RhZn3Sb3 [C2/m] / r²SCAN+rVV10 / magnetic moment per formula unit: 0.00 μB
Ti-Ir-Co compound Ti3IrCo2 [P-3m1] / vdW-DF-cx / total magnetic moment: 1.93 μB per formula unit
La4Ga2O9 (lanthanum gallium oxide) [P21/c] / r²SCAN+rVV10 / magnetic moment: 0.00 μB per formula unit
Ti3ON3 [Pm-3m] / r²SCAN+rVV10 (remark: the magnetic order is undecided) / net magnetic moment: 0.00 μB per formula unit
C14 ScMn2 [P63/mmc] / HSE06 / magnetic moment: 0.0 μB per formula unit
La2Co3ZnGe4 (lanthanum cobalt zinc germanide) [P-4m2] / r2SCAN / magnetic moment: 0.00 μB/formula unit
Ta3Ag [C2/m] / r2SCAN / total magnetic moment: 0.00 μB per formula unit
chalcopyrite CuAlSe2 [I-42d] / HSE06 / magnetic moment: 0.00 μB per formula unit
CoOsF6 (cobalt osmium fluoride) [R-3] / r²SCAN+U (remark: the magnetic order is undecided) / magnetic moment: 0.00 μB/formula unit
Fe-Co-Pt compound Fe6CoPt [P4/mmm] / LDA / net magnetic moment: 18.24 μB per formula unit
Sc-Ni compound ScNi [Pm-3m] / r2SCAN / net magnetic moment: 0.00 μB/formula unit
lithium zinc phosphide [P63mc] / r²SCAN+rVV10 / net moment: 0.00 μB/formula unit
MoKrI3 [P63/mmc] / r²SCAN+rVV10 / net magnetic moment: 0.00 μB/formula unit
CrSn(BO3)2 [P-1] / r²SCAN+U / total spin moment per formula unit: 0.00 μB
Sr3Fe2O5F2 [I4/mmm] / r²SCAN+U / net moment per formula unit: 0.00 μB
Ce3GeTe2 [C2/m] / r²SCAN+rVV10 (remark: the magnetic order is undecided) / magnetic moment: 0.00 μB/formula unit
Pd-Ni compound Pd4Ni5 [I4/mmm] / SOGGA / total magnetic moment per formula unit: 4.88 μB
magnesium orthostannate [Pbam] / r2SCAN / magnetic moment: 0.00 μB/formula unit
Nd-Ni-Al compound NdNiAl2 [Cmcm] / BEEF-vdW (remark: other calculations of this phase find no net moment) / net magnetic moment per formula unit: 3.73 μB
Ti3VO8 [Immm] / r²SCAN-L (remark: another spin order may be lower) / net moment per formula unit: 1.00 μB
SrFePbBi [I4/mmm] / SCAN (remark: not the ground state) / net magnetic moment: 3.13 μB per formula unit
Mn-Zn compound MnZn4 [Im-3m] / LDA (remark: not the ground state) / net moment per formula unit: 0.00 μB
(O2)ZrF5 [Cmmm] / r²SCAN+rVV10 / net magnetic moment per formula unit: 1.00 μB
strontium diazenide [I4/mmm] / r2SCAN / net magnetic moment: 0.00 μB/formula unit